compound	space group	functional	result
CaSbO3	R3, no. 146	r²SCAN	conventional cell volume (hexagonal axes, Z = 6) 431.4 Å³
AcRuIrSi2	I-4m2, no. 119	r²SCAN	unit cell volume 189.2 Å³; number of formula units Z 2
Hf3PtS2Se6	P2/m, no. 10	rev-vdW-DF2	cell volume (12 atoms) 280.8 Å³; volume per atom 23.40 Å³
MgRh2Si	Fm-3m, no. 225	AM05	unit-cell volume (Z = 4) 210.9 Å³